r2SCAN+rVV10 predicts that SrZrSe3 [Pnma] has a strontium phonon band centre of 99 cm-1, a zirconium phonon band centre of 149 cm-1 and a selenium phonon band centre of 139 cm-1.